Q: What does r2SCAN give for the (210) Na₃TeF surface (Pm-3m)?
A: The surface energy γ is 0.50 J/m2.

Q: What does r2SCAN give for the (11-1) Zr₂TaC₂ surface (C2/c)?
A: The surface energy γ is 2.36 J/m2.

Task: estimate the r2SCAN result for the (0001) Li₂Cd₂O₃ surface (R-3m).
Answer: surface energy γ 0.63 J/m2

Q: What does r2SCAN give for the (101) surface of TiV2N (P4/nmm) (ending in TiV over N)?
A: The surface energy γ is 2.77 J/m2.

Task: estimate the r2SCAN result for the (121) TaVW surface (Imma).
Answer: surface energy γ 3.37 J/m2

Q: What does r2SCAN give for the (10-10) Re₂FeB surface (P6₃/mmc)?
A: The surface energy γ is 3.02 J/m2.

Q: What does r2SCAN give for the (110) Sr₂Ag₅Cd₅ surface (Cmmm)?
A: The surface energy γ is 0.72 J/m2.

Task: estimate the r2SCAN result for the (20-1) Sc₈RuAg₂ surface (C2/m).
Answer: surface energy γ 1.30 J/m2

Q: What does MACE-MPA-0 (machine-learned potential) give for the (010) Ca₂Pd₂Bi surface (C2/c) (8.5 Å thick film)?
A: The surface energy γ is 0.65 J/m2.

Q: What does r2SCAN give for the (310) surface of BaC4O4 (I4/mcm) (ending in O (out of CO2) over half a plane of Ba, CO (out of CO2) and C)?
A: The surface energy γ is 0.53 J/m2.

Task: estimate the r2SCAN+rVV10 result for the (11-1) surface of Cs6Pb5InBr18 (P21) (remark: perhaps lowered by a distortion).
Answer: surface energy γ 0.26 J/m2

Q: What does r2SCAN give for the (101) surface plane of Ni₃B (trinickel boride) (Pnma) (without spin polarization)?
A: The surface energy γ is 2.47 J/m2.